We ran r2SCAN meta-GGA on InGa3P2Sb2 (space group P-4m2) (-3% biaxial (001) strain at constant perpendicular cell length) (remark: without LO-TO splitting) and found that its highest phonon wavenumber at q = 0 (without LO–TO splitting) is 353 cm⁻¹.

We ran r2SCAN meta-GGA on RhIrCu (space group P4/nmm) and found that its unscreened intraband plasma energy is 6.75 eV, its smallest eigenvalue of the unscreened plasma frequency tensor is 5.49 eV, its quasi-static Q_LSPR (−ε1/ε2) at 633 nm is 0.78, its solar energy absorption of an opaque layer is 22 %, its T_vis of a 10 nm film is 12 % and its width of the photon-energy range with hyperbolic dispersion is 0.00 eV.